Crystal & Space group & Theory & Result \\
\hline
Sc4NS2 & Cmmm & r2SCAN & N-site V$_{zz}$ -1.18 ×10²¹ V/m²; electric field gradient asymmetry η at the nitrogen nucleus 0.52; magnitude of C$_{Q}$(N) 0.583 MHz; maximum nitrogen nuclear quadrupole resonance (NQR) frequency 0.513 MHz; S-site V$_{zz}$ 0.42 ×10²¹ V/m²; electric field gradient asymmetry η at the sulfur nucleus 0.06 \\
VPt$_{9}$Zn$_{2}$ & P4/mmm & r2SCAN & V-site V$_{zz}$ -0.82 ×10²¹ V/m²; electric field gradient asymmetry η at the vanadium nucleus 0.00; magnitude of C$_{Q}$(V) 1.03 MHz; maximum vanadium nuclear quadrupole resonance (NQR) frequency 0.220 MHz; Zn-site V$_{zz}$ 0.43 ×10²¹ V/m²; electric field gradient asymmetry η at the zinc nucleus 0.00 \\
Na7Y2(P3O10)(P2O7)2 & P2/c & r2SCAN & Y-site V$_{zz}$ -4.92 ×10²¹ V/m²; electric field gradient asymmetry η at the yttrium nucleus 0.88 \\
Y$_{3}$Ag$_{5}$ & P$\bar{6}$2m & r2SCAN & Y-site V$_{zz}$ 4.05 ×10²¹ V/m²; electric field gradient asymmetry η at the yttrium nucleus 0.24 \\
PuSn$_{2}$Sb & P4/mmm & r2SCAN+rVV10 & Sn-site V$_{zz}$ 18.6 ×10²¹ V/m²; electric field gradient asymmetry η at the tin nucleus 0.22; Sb-site V$_{zz}$ 29.0 ×10²¹ V/m²; electric field gradient asymmetry η at the antimony nucleus 0.01; magnitude of C$_{Q}$(Sb) 381 MHz; maximum antimony nuclear quadrupole resonance (NQR) frequency 114 MHz \\
Cs$_{2}$HF & R$\bar{3}$m & r2SCAN+rVV10 & Cs-site V$_{zz}$ -0.21 ×10²¹ V/m²; electric field gradient asymmetry η at the cesium nucleus 0.00; magnitude of C$_{Q}$(Cs) 0.017 MHz; maximum cesium nuclear quadrupole resonance (NQR) frequency 0.004 MHz; H-site V$_{zz}$ 0.013 ×10²¹ V/m²; electric field gradient asymmetry η at the hydrogen nucleus 0.00 \\
Ta$_{6}$Nb$_{2}$Au & C2/m & r2SCAN & Nb-site V$_{zz}$ 7.27 ×10²¹ V/m²; electric field gradient asymmetry η at the niobium nucleus 0.40; magnitude of C$_{Q}$(Nb) 56.2 MHz; maximum niobium nuclear quadrupole resonance (NQR) frequency 9.25 MHz \\
GaNb$_{4}$Te$_{4}$Se$_{4}$ & F$\bar{4}$3m & r2SCAN+rVV10 & Ga-site V$_{zz}$ -1.55 ×10²¹ V/m²; electric field gradient asymmetry η at the gallium nucleus 0.61; magnitude of C$_{Q}$(Ga) 6.41 MHz; maximum gallium nuclear quadrupole resonance (NQR) frequency 3.39 MHz; Nb-site V$_{zz}$ -4.73 ×10²¹ V/m²; electric field gradient asymmetry η at the niobium nucleus 0.52 \\
C$_{8}$H$_{11}$NO$_{2}$S & P$\bar{1}$ & r2SCAN+rVV10 & N-site V$_{zz}$ -10.2 ×10²¹ V/m²; electric field gradient asymmetry η at the nitrogen nucleus 0.34; magnitude of C$_{Q}$(N) 5.06 MHz; maximum nitrogen nuclear quadrupole resonance (NQR) frequency 4.22 MHz; S-site V$_{zz}$ 3.76 ×10²¹ V/m²; electric field gradient asymmetry η at the sulfur nucleus 0.40 \\
ScRuCuZn & Pmmm & r2SCAN & Sc-site V$_{zz}$ 2.41 ×10²¹ V/m²; electric field gradient asymmetry η at the scandium nucleus 0.48; magnitude of C$_{Q}$(Sc) 12.8 MHz; maximum scandium nuclear quadrupole resonance (NQR) frequency 2.68 MHz; Ru-site V$_{zz}$ -9.68 ×10²¹ V/m²; electric field gradient asymmetry η at the ruthenium nucleus 0.56 \\
CrRh$_{5}$Al$_{4}$ & P4/mmm & r2SCAN & Cr-site V$_{zz}$ -0.77 ×10²¹ V/m²; electric field gradient asymmetry η at the chromium nucleus 0.00; magnitude of C$_{Q}$(Cr) 2.78 MHz; maximum chromium nuclear quadrupole resonance (NQR) frequency 1.39 MHz \\
Y$_{2}$ZnGa$_{3}$ & Pmm2 & r2SCAN & Zn-site V$_{zz}$ 5.04 ×10²¹ V/m²; electric field gradient asymmetry η at the zinc nucleus 0.16; magnitude of C$_{Q}$(Zn) 14.9 MHz; maximum zinc nuclear quadrupole resonance (NQR) frequency 4.44 MHz \\
Ra$_{2}$NbVO$_{6}$ & I4/mmm & r2SCAN+U & Ra-site V$_{zz}$ 1.96 ×10²¹ V/m²; electric field gradient asymmetry η at the radium nucleus 0.00; Nb-site V$_{zz}$ -4.35 ×10²¹ V/m²; electric field gradient asymmetry η at the niobium nucleus 0.00; magnitude of C$_{Q}$(Nb) 33.7 MHz; maximum niobium nuclear quadrupole resonance (NQR) frequency 5.61 MHz \\
KRhHF$_{6}$ & P1 & r2SCAN & H-site V$_{zz}$ 1.03 ×10²¹ V/m²; electric field gradient asymmetry η at the hydrogen nucleus 0.11; magnitude of C$_{Q}$(H) 0.071 MHz; maximum hydrogen nuclear quadrupole resonance (NQR) frequency 0.055 MHz \\
Rh$_{2}$VAl & P4/mmm & r2SCAN & Rh-site V$_{zz}$ 3.60 ×10²¹ V/m²; electric field gradient asymmetry η at the rhodium nucleus 0.06; V-site V$_{zz}$ 0.77 ×10²¹ V/m²; electric field gradient asymmetry η at the vanadium nucleus 0.14; magnitude of C$_{Q}$(V) 0.967 MHz; maximum vanadium nuclear quadrupole resonance (NQR) frequency 0.207 MHz \\
Zr$_{6}$SbN & R$\bar{3}$ & r2SCAN & Zr-site V$_{zz}$ 7.54 ×10²¹ V/m²; electric field gradient asymmetry η at the zirconium nucleus 0.75; magnitude of C$_{Q}$(Zr) 32.1 MHz; maximum zirconium nuclear quadrupole resonance (NQR) frequency 8.84 MHz; Sb-site V$_{zz}$ 6.62 ×10²¹ V/m²; electric field gradient asymmetry η at the antimony nucleus 0.00 \\
FrGeH3 & Pmn21 & r2SCAN+rVV10 & Fr-site V$_{zz}$ -6.34 ×10²¹ V/m²; electric field gradient asymmetry η at the francium nucleus 0.41; Ge-site V$_{zz}$ -13.8 ×10²¹ V/m²; electric field gradient asymmetry η at the germanium nucleus 0.02; magnitude of C$_{Q}$(Ge) 65.4 MHz; maximum germanium nuclear quadrupole resonance (NQR) frequency 10.9 MHz \\
YMgAl3 & Cmcm & r2SCAN & Y-site V$_{zz}$ -4.42 ×10²¹ V/m²; electric field gradient asymmetry η at the yttrium nucleus 0.28; Mg-site V$_{zz}$ -0.71 ×10²¹ V/m²; electric field gradient asymmetry η at the magnesium nucleus 0.10; magnitude of C$_{Q}$(Mg) 3.41 MHz; maximum magnesium nuclear quadrupole resonance (NQR) frequency 1.02 MHz \\
LaAgBiO & P4/nmm & r2SCAN & Bi-site V$_{zz}$ -38.9 ×10²¹ V/m²; electric field gradient asymmetry η at the bismuth nucleus 0.00; magnitude of C$_{Q}$(Bi) 397 MHz; maximum bismuth nuclear quadrupole resonance (NQR) frequency 66.1 MHz; O-site V$_{zz}$ 0.36 ×10²¹ V/m²; electric field gradient asymmetry η at the oxygen nucleus 0.00 \\
Co$_{2}$Rh$_{3}$Pt$_{3}$ & Pmmm & r2SCAN & Co-site V$_{zz}$ 4.61 ×10²¹ V/m²; magnitude of C$_{Q}$(Co) 46.8 MHz; maximum cobalt nuclear quadrupole resonance (NQR) frequency 9.99 MHz \\
TiTaCuAu & P4mm & r2SCAN & Ti-site V$_{zz}$ 1.49 ×10²¹ V/m²; electric field gradient asymmetry η at the titanium nucleus 0.00; magnitude of C$_{Q}$(Ti) 8.92 MHz; maximum titanium nuclear quadrupole resonance (NQR) frequency 1.91 MHz; Ta-site V$_{zz}$ 8.69 ×10²¹ V/m²; electric field gradient asymmetry η at the tantalum nucleus 0.00 \\
IrPdB & P21/m & r2SCAN & Pd-site V$_{zz}$ 3.11 ×10²¹ V/m²; magnitude of C$_{Q}$(Pd) 49.6 MHz; maximum palladium nuclear quadrupole resonance (NQR) frequency 13.7 MHz; B-site V$_{zz}$ 0.56 ×10²¹ V/m²; electric field gradient asymmetry η at the boron nucleus 0.77 \\
BaZnAl & Cmcm & r2SCAN+rVV10 & Ba-site V$_{zz}$ 2.98 ×10²¹ V/m²; electric field gradient asymmetry η at the barium nucleus 0.76; magnitude of C$_{Q}$(Ba) 17.0 MHz; maximum barium nuclear quadrupole resonance (NQR) frequency 9.28 MHz; Zn-site V$_{zz}$ 2.18 ×10²¹ V/m²; electric field gradient asymmetry η at the zinc nucleus 0.10 \\
AgHgF$_{3}$ & R3c & r2SCAN & Ag-site V$_{zz}$ 11.7 ×10²¹ V/m²; electric field gradient asymmetry η at the silver nucleus 0.00; F-site V$_{zz}$ 6.06 ×10²¹ V/m²; electric field gradient asymmetry η at the fluorine nucleus 0.78 \\